{"formula": "Rb4Th2(P2Se6)3", "sg": "P-1", "case": "interstitial H, in the growth that favours it most", "xc": "r²SCAN+rVV10 with HSE06 band edges", "defect formation enthalpy with the Fermi energy at midgap [eV]": 1.56}
{"formula": "Cu2HgSiTeS3", "sg": "Cm", "case": "S vacancy, site 2a at 0.89 0 0.73, in the growth that favours it most", "xc": "r²SCAN with HSE06 band edges", "defect formation enthalpy with the Fermi energy at midgap [eV]": 0.60}
{"formula": "AuAsS", "sg": "Pca2_1", "case": "Cl atom occupying a S lattice site, in the growth that favours it most", "xc": "r²SCAN+rVV10 with HSE06 band edges", "defect formation enthalpy with the Fermi energy at midgap [eV]": 1.39}
{"formula": "Sm2Ti2O5S2", "sg": "I4/mmm", "case": "vanadium atom occupying a Ti lattice site, in the growth that favours it most", "xc": "r²SCAN with HSE06 band edges", "defect formation enthalpy with the Fermi energy at midgap [eV]": 0.51}
{"formula": "CdI2-type hafnium diselenide", "case": "Se vacancy, in the growth that favours it most", "xc": "r²SCAN+rVV10 with HSE06 band edges", "remark": "further charges may be stable", "defect formation enthalpy with the Fermi energy at midgap [eV]": 1.09}
{"formula": "ZnSc2S4", "sg": "Fd-3m", "case": "S-on-Zn antisite, in the growth that favours it most", "xc": "r²SCAN with HSE06 band edges", "remark": "further charges may be stable", "defect formation enthalpy with the Fermi energy at midgap [eV]": 1.85}
{"formula": "Cu2BeSiS4", "sg": "I-42m", "case": "S vacancy, in the growth that favours it most", "xc": "r²SCAN with HSE06 band edges", "defect formation enthalpy with the Fermi energy at midgap [eV]": 1.85}
{"formula": "CdSiAsP", "sg": "I2_12_12_1", "case": "C atom occupying a P lattice site, in the growth that favours it most", "xc": "r²SCAN with HSE06 band edges", "defect formation enthalpy with the Fermi energy at midgap [eV]": 2.03}